Within r²SCAN+SOC, TiHf₃B₄ [Pmm2] is found to have a volume of the conventional unit cell (8 atoms) of 98.63 Å³.
OsGe [P213] was studied in DFT (r2SCAN), where its unit cell volume equals 118.2 Å³, its number of atoms in the cell equals 8 and its volume per atom equals 14.77 Å³.
MgO [R-3m] was studied in DFT (r2SCAN), where its volume of the unit cell (hexagonal axes) equals 449.8 Å³ and its number of atoms in the cell equals 48.
Within PET-MAD-S 1.6 (machine-learned potential), InGaTe5 [I-4] is found to have a conventional cell volume (14 atoms) of 479.4 Å³ and a volume per atom of 34.24 Å³.
Within DFT (LDA), Zn6WO8 [Fm-3m] is found to have a unit cell volume (60 atoms) of 625.8 Å³.
hexagonal close-packed iridium was studied in DFT (LDA), where its conventional cell volume (2 atoms) equals 27.75 Å³.
La₁₆AgBiIn₁₄O₄₈ [P-1] was studied in r²SCANh, where its unit cell volume equals 1129 Å³ and its number of formula units Z equals 1.
TlLuZr₃S₈ [P-3m1] was studied in r²SCAN+rVV10, where its cell volume (Z = 1) equals 363.6 Å³ and its volume per atom equals 27.97 Å³.